First-principles data

When Rb3Mo2Br9 (space group P63/mmc, hexagonal) is calculated with r2SCAN+U+rVV10, the isochoric heat capacity (50 K) is 197 J/(mol K), the isochoric heat capacity (100 K) is 283 J/(mol K), the isochoric heat capacity (200 K) is 328 J/(mol K), the isochoric heat capacity (298 K) is 339 J/(mol K), the isochoric heat capacity (600 K) is 347 J/(mol K) and the isochoric heat capacity (1000 K) is 349 J/(mol K).
Measurements on LiBO2 (P21/c) find a heat capacity of 60.37 J/(mol K) (298.15 K). We ran r2SCAN on LiBO2 (space group I-42d, tetragonal) and found that its isochoric heat capacity (50 K) is 1.6 J/(mol K), its isochoric heat capacity (100 K) is 9.6 J/(mol K), its isochoric heat capacity (200 K) is 33.6 J/(mol K), its isochoric heat capacity (298 K) is 53.2 J/(mol K), its isochoric heat capacity (600 K) is 82.0 J/(mol K) and its isochoric heat capacity (1000 K) is 92.4 J/(mol K).
When V2O3F (space group Cmcm, orthorhombic) is calculated with r2SCAN+U, the isochoric heat capacity (50 K) is 9.0 J/(mol K), the isochoric heat capacity (100 K) is 36.6 J/(mol K), the isochoric heat capacity (200 K) is 84.6 J/(mol K), the isochoric heat capacity (298 K) is 111.0 J/(mol K), the isochoric heat capacity (600 K) is 137.4 J/(mol K) and the isochoric heat capacity (1000 K) is 145.2 J/(mol K).
We ran r2SCAN+U on MnGeO4 (space group Cmmm, orthorhombic) and found that its isochoric heat capacity (50 K) is 4.8 J/(mol K), its isochoric heat capacity (100 K) is 27.0 J/(mol K), its isochoric heat capacity (200 K) is 73.2 J/(mol K), its isochoric heat capacity (298 K) is 102.0 J/(mol K), its isochoric heat capacity (600 K) is 134.4 J/(mol K) and its isochoric heat capacity (1000 K) is 144.0 J/(mol K).
We ran r2SCAN+U on Cs2CoSiO4 (space group Cmc21, orthorhombic) and found that its isochoric heat capacity (50 K) is 56.0 J/(mol K), its isochoric heat capacity (100 K) is 92.0 J/(mol K), its isochoric heat capacity (200 K) is 132.0 J/(mol K), its isochoric heat capacity (298 K) is 155.2 J/(mol K), its isochoric heat capacity (600 K) is 184.0 J/(mol K) and its isochoric heat capacity (1000 K) is 193.6 J/(mol K).
When RbSb2F7 (space group P21/c, monoclinic) is calculated with r2SCAN+rVV10, the isochoric heat capacity (50 K) is 71 J/(mol K), the isochoric heat capacity (100 K) is 133 J/(mol K), the isochoric heat capacity (200 K) is 194 J/(mol K), the isochoric heat capacity (298 K) is 219 J/(mol K), the isochoric heat capacity (600 K) is 241 J/(mol K) and the isochoric heat capacity (1000 K) is 246 J/(mol K).
When gamma-Ge3N4 (space group Fd-3m) is calculated with r2SCAN, the isochoric heat capacity (50 K) is 7.0 J/(mol K), the isochoric heat capacity (100 K) is 32.9 J/(mol K), the isochoric heat capacity (200 K) is 81.9 J/(mol K), the isochoric heat capacity (298 K) is 115.5 J/(mol K), the isochoric heat capacity (600 K) is 155.4 J/(mol K) and the isochoric heat capacity (1000 K) is 167.3 J/(mol K).
When TaOBr2Cl (space group C2/m, monoclinic) is calculated with r2SCAN+rVV10, the isochoric heat capacity (50 K) is 44.0 J/(mol K), the isochoric heat capacity (100 K) is 76.0 J/(mol K), the isochoric heat capacity (200 K) is 102.5 J/(mol K), the isochoric heat capacity (298 K) is 112.0 J/(mol K), the isochoric heat capacity (600 K) is 121.0 J/(mol K) and the isochoric heat capacity (1000 K) is 123.0 J/(mol K).
When Li4Al3Si3O12Cl (space group P-43n, cubic) is calculated with r2SCAN, the isochoric heat capacity (50 K) is 39 J/(mol K), the isochoric heat capacity (100 K) is 131 J/(mol K), the isochoric heat capacity (200 K) is 281 J/(mol K), the isochoric heat capacity (298 K) is 375 J/(mol K), the isochoric heat capacity (600 K) is 501 J/(mol K) and the isochoric heat capacity (1000 K) is 545 J/(mol K).
We ran r2SCAN+U on ZnNiPtO4 (space group Imma, orthorhombic) and found that its isochoric heat capacity (50 K) is 17.5 J/(mol K), its isochoric heat capacity (100 K) is 49.7 J/(mol K), its isochoric heat capacity (200 K) is 101.5 J/(mol K), its isochoric heat capacity (298 K) is 130.9 J/(mol K), its isochoric heat capacity (600 K) is 161.7 J/(mol K) and its isochoric heat capacity (1000 K) is 169.4 J/(mol K).
We ran r2SCAN on Rb3Sn2(SO4)2Cl3 (space group C2/m, monoclinic) and found that its isochoric heat capacity (50 K) is 155 J/(mol K), its isochoric heat capacity (100 K) is 239 J/(mol K), its isochoric heat capacity (200 K) is 310 J/(mol K), its isochoric heat capacity (298 K) is 349 J/(mol K), its isochoric heat capacity (600 K) is 409 J/(mol K) and its isochoric heat capacity (1000 K) is 432 J/(mol K).
We ran r2SCAN on SrCaN4 (space group C2, monoclinic) and found that its isochoric heat capacity (50 K) is 20.4 J/(mol K), its isochoric heat capacity (100 K) is 60.0 J/(mol K), its isochoric heat capacity (200 K) is 103.2 J/(mol K), its isochoric heat capacity (298 K) is 118.8 J/(mol K), its isochoric heat capacity (600 K) is 136.2 J/(mol K) and its isochoric heat capacity (1000 K) is 143.4 J/(mol K).
We ran r2SCAN on KNaS (space group Pnma, orthorhombic) and found that its isochoric heat capacity (50 K) is 23.1 J/(mol K), its isochoric heat capacity (100 K) is 51.0 J/(mol K), its isochoric heat capacity (200 K) is 67.2 J/(mol K), its isochoric heat capacity (298 K) is 71.4 J/(mol K), its isochoric heat capacity (600 K) is 73.8 J/(mol K) and its isochoric heat capacity (1000 K) is 74.4 J/(mol K).
We ran r2SCAN on Ag2MnCr2S6 (space group C2/m, monoclinic) and found that its isochoric heat capacity (50 K) is 60 J/(mol K), its isochoric heat capacity (100 K) is 130 J/(mol K), its isochoric heat capacity (200 K) is 214 J/(mol K), its isochoric heat capacity (298 K) is 244 J/(mol K), its isochoric heat capacity (600 K) is 266 J/(mol K) and its isochoric heat capacity (1000 K) is 272 J/(mol K).
We ran r2SCAN+rVV10 on Sn3Se4 (space group R-3m, rhombohedral) and found that its isochoric heat capacity (50 K) is 85.4 J/(mol K), its isochoric heat capacity (100 K) is 140.7 J/(mol K), its isochoric heat capacity (200 K) is 164.5 J/(mol K), its isochoric heat capacity (298 K) is 170.1 J/(mol K), its isochoric heat capacity (600 K) is 173.6 J/(mol K) and its isochoric heat capacity (1000 K) is 174.3 J/(mol K).
When CdVO3 (space group Pnma, orthorhombic) is calculated with r2SCAN+U, the isochoric heat capacity (50 K) is 19.0 J/(mol K), the isochoric heat capacity (100 K) is 43.5 J/(mol K), the isochoric heat capacity (200 K) is 77.5 J/(mol K), the isochoric heat capacity (298 K) is 95.5 J/(mol K), the isochoric heat capacity (600 K) is 115.5 J/(mol K) and the isochoric heat capacity (1000 K) is 121.0 J/(mol K).
When triclinic CuWO4 (space group P-1, triclinic) is calculated with r2SCAN, the isochoric heat capacity (50 K) is 17.4 J/(mol K), the isochoric heat capacity (100 K) is 46.2 J/(mol K), the isochoric heat capacity (200 K) is 87.6 J/(mol K), the isochoric heat capacity (298 K) is 110.4 J/(mol K), the isochoric heat capacity (600 K) is 136.8 J/(mol K) and the isochoric heat capacity (1000 K) is 144.6 J/(mol K).
We ran r2SCAN on Ho(OH)3 (space group P63/m) and found that its isochoric heat capacity (50 K) is 14.0 J/(mol K), its isochoric heat capacity (100 K) is 39.9 J/(mol K), its isochoric heat capacity (200 K) is 83.3 J/(mol K), its isochoric heat capacity (298 K) is 108.5 J/(mol K), its isochoric heat capacity (600 K) is 136.5 J/(mol K) and its isochoric heat capacity (1000 K) is 147.7 J/(mol K).
When Cs2CoS2 (space group Ibam, orthorhombic) is calculated with r2SCAN+rVV10, the isochoric heat capacity (50 K) is 57.0 J/(mol K), the isochoric heat capacity (100 K) is 89.5 J/(mol K), the isochoric heat capacity (200 K) is 112.0 J/(mol K), the isochoric heat capacity (298 K) is 118.5 J/(mol K), the isochoric heat capacity (600 K) is 123.0 J/(mol K) and the isochoric heat capacity (1000 K) is 124.0 J/(mol K).
When Sb4Te3 (space group R-3m, rhombohedral) is calculated with r2SCAN+rVV10, the isochoric heat capacity (50 K) is 101.5 J/(mol K), the isochoric heat capacity (100 K) is 149.1 J/(mol K), the isochoric heat capacity (200 K) is 167.3 J/(mol K), the isochoric heat capacity (298 K) is 171.5 J/(mol K), the isochoric heat capacity (600 K) is 173.6 J/(mol K) and the isochoric heat capacity (1000 K) is 174.3 J/(mol K).
We ran r2SCAN+rVV10 on Ga3AsSe3 (space group Cm) and found that its isochoric heat capacity (50 K) is 56.0 J/(mol K), its isochoric heat capacity (100 K) is 109.9 J/(mol K), its isochoric heat capacity (200 K) is 151.9 J/(mol K), its isochoric heat capacity (298 K) is 163.8 J/(mol K), its isochoric heat capacity (600 K) is 171.5 J/(mol K) and its isochoric heat capacity (1000 K) is 173.6 J/(mol K).
We ran r2SCAN+U on SrLaCoFeO6 (space group Cm, monoclinic) and found that its isochoric heat capacity (50 K) is 31 J/(mol K), its isochoric heat capacity (100 K) is 87 J/(mol K), its isochoric heat capacity (200 K) is 167 J/(mol K), its isochoric heat capacity (298 K) is 204 J/(mol K), its isochoric heat capacity (600 K) is 236 J/(mol K) and its isochoric heat capacity (1000 K) is 245 J/(mol K).
When Cs2WO4 (space group Pnma, orthorhombic) is calculated with r2SCAN, the isochoric heat capacity (50 K) is 75.6 J/(mol K), the isochoric heat capacity (100 K) is 102.2 J/(mol K), the isochoric heat capacity (200 K) is 128.1 J/(mol K), the isochoric heat capacity (298 K) is 142.8 J/(mol K), the isochoric heat capacity (600 K) is 162.4 J/(mol K) and the isochoric heat capacity (1000 K) is 170.1 J/(mol K).
We ran r2SCAN on RuTa2O7F (space group Cmmm, orthorhombic) and found that its isochoric heat capacity (50 K) is 26 J/(mol K), its isochoric heat capacity (100 K) is 81 J/(mol K), its isochoric heat capacity (200 K) is 162 J/(mol K), its isochoric heat capacity (298 K) is 205 J/(mol K), its isochoric heat capacity (600 K) is 252 J/(mol K) and its isochoric heat capacity (1000 K) is 266 J/(mol K).